First-principles data

Compound  Symmetry  Functional  Remark  Result
AlVI6  C2/m  r²SCAN+rVV10  -  unit cell volume 1225 Å³; number of formula units Z 4; volume per atom 38.27 Å³
CsRbAg6Te4  C2/m  MACE-MPA-0 (machine-learned potential)  -  cell volume (24 atoms) 942.3 Å³
ferroferric oxide (Fe3O4)  C2/m  r²SCAN+U  -  unit cell volume (Z = 2) 150.5 Å³; volume per atom 10.75 Å³
Lu2Mn5Zn12  R-3m  DFT (PBE)  -  cell volume (hexagonal axes, Z = 3) 885.2 Å³; volume per atom 15.53 Å³
PdNi2InSb  P3m1  HSE12  -  volume of the unit cell (Z = 1) 80.86 Å³
LuScN2  R-3m  DFT (r2SCAN)  -  volume of the unit cell (hexagonal axes, 12 atoms) 148.0 Å³; volume per atom 12.33 Å³
InAl2N3  P3m1  PET-OMAD-S (machine-learned potential)  -  unit-cell volume 72.48 Å³; number of atoms in the cell 6
AgHg2Cu3  P-3m1  DFT (r2SCAN)  -  cell volume V 92.99 Å³; number of formula units Z 1
PrY  R-3m  DFT (PBE)  not the ground state  cell volume V (hexagonal axes, Z = 3) 196.4 Å³
Bi2Ga4O8(O2)  P21212  r²SCAN+rVV10  -  unit cell volume (32 atoms) 401.6 Å³; volume per atom 12.55 Å³
Mn2FeTaO6  R3  DFT (r2SCAN)  -  unit cell volume (hexagonal axes, Z = 3) 333.6 Å³
Sr5GeP2  P21/c  DFT (r2SCAN)  -  unit cell volume (32 atoms) 1030 Å³
CaSn2S4  Ama2  r²SCAN+rVV10  -  unit cell volume 681.5 Å³; number of atoms in the cell 28; volume per atom 24.34 Å³
B2 cobalt aluminide  Pm-3m  DFT (r2SCAN)  -  unit-cell volume (Z = 1) 22.50 Å³
2D layered perovskite cesium antimony iodide  -  MS2  -  unit cell volume 660.7 Å³; number of atoms in the cell 14
Ta5Ga3  I4/mcm  DFT (r2SCAN)  -  conventional cell volume 530.9 Å³; number of formula units Z 4
KLa4P3Te2  R-3m  hybrid DFT (HSE06)  -  cell volume (hexagonal axes, Z = 3) 949.2 Å³
Ti2Rh  I4/mmm  PET-MAD-S 1.6 (machine-learned potential)  -  volume of the conventional unit cell (6 atoms) 91.37 Å³
AgCd  Pm-3m  PET-OMat-S (machine-learned potential)  -  volume of the unit cell (2 atoms) 39.04 Å³; volume per atom 19.52 Å³
WGeSi  Cm  DFT (PBEsol)  -  unit cell volume 255.0 Å³; number of atoms in the cell 18
ZnAlGeN3  P21  DFT (r2SCAN)  -  unit cell volume 794.2 Å³; number of atoms in the cell 72
Ti2BeGe3Te  P4/nmm  DFT (r2SCAN)  -  conventional cell volume (Z = 2) 242.8 Å³
Ge2OCl2  C2/m  r²SCAN+rVV10  -  unit cell volume (20 atoms) 476.2 Å³
zirconium titanate (ZrTiO4)  Pmn21  DFT (PBEsol)  -  unit-cell volume (12 atoms) 224.8 Å³; volume per atom 18.73 Å³